First-principles data

| formula | symmetry | system | method | remark | result |
|---|---|---|---|---|---|
| Ti2HfVGe2 | P-4m2 | - | PET-MAD-S 1.6 (machine-learned potential) | without LO-TO splitting | maximum zone-center phonon frequency (no LO-TO splitting) 305 1/cm |
| orthorhombic LiBaSbSe3 | Pbam | - | r²SCAN+rVV10 shifted to the HSE06 gap | - | theoretical absorption onset energy minus bandgap 0.32 eV; direct absorption onset at α = 10 μm⁻¹ 2.87 eV; optical absorption coefficient for vertical transitions at a wavelength of 589 nm 0.00 per μm; maximum theoretical PV efficiency for a 0.5-micrometer-thick absorber (direct absorption only) 11.0 % |
| hexagonal SrHgPb | P6_3mc | - | DFT-r2SCAN | - | plasma frequency 1.78 eV; √⟨v_F²⟩ 5.21 ×10⁵ m/s; resistivity–mean free path product (ρλ) 90.2 ×10⁻¹⁶ Ω m²; lowest Drude plasma frequency 1.58 eV; maximum Drude plasma frequency 1.87 eV; product of bulk resistivity and mean free path (ρ0λ) along the optimal axis 86.4 ×10⁻¹⁶ Ω m² |
| orthorhombic ordered Sr0.75Ca0.25Te | Cmmm | 300 K | r²SCAN+rVV10 | - | intragranular κ_lat along the a axis (grain size 100 nm) 4.5 W/m-K; lattice thermal conductivity along the b axis within a single 100 nm grain 4.2 W/m-K; grain-interior phonon thermal conductivity parallel to c at 100 nm grain size 4.8 W/m-K |
| Ni2CoGa | I4/mmm | - | DFT-r2SCAN | - | theoretical electronic band gap 0.00 eV |
| rhombohedral Ca2RhAg3 | R-3m | - | DFT-r2SCAN | - | intensity reflection coefficient at 450 nm 65 %; intensity reflection coefficient at 550 nm 66 %; intensity reflection coefficient at 633 nm 62 %; intensity reflection coefficient at 650 nm 61 % |
| zinc-blende BeS | F-43m | - | HSE06+D3 | - | magnetic moment 0.00 μ_B/atom |
| white tin (Sn) | - | +0.5% uniaxial strain parallel to [100] | GFN1-xTB (tight binding) | doubtful: this method may have relaxed the cell to another structure than the given one | E(ε) − E(0) -114.3 meV atom⁻¹; σ_uniaxial (tensile > 0) -13.57 GPa |